DFT results

HfSe3 on MoS2
functional: HSE06 with r2SCAN's spin-orbit shift
theoretical lower sheet's gap: 2.074 eV
theoretical upper sheet's gap: 1.053 eV

ZrTiGe (Ima2)
functional: PBEsol
bulk modulus: 132 GPa

InPbCaNaSe4 (C2/c)
functional: r²SCAN
electronic permittivity: 9.95
lowest optical vibration: 21 cm⁻¹
highest vibration at Γ, with the longitudinal shift: 232 cm⁻¹
mean Born charge of In: 5.12 e
largest principal refractive index: 3.20

PdCo7 (P-6m2)
functional: MACE-MPA-0 (machine-learned potential)
bulk modulus: 191 GPa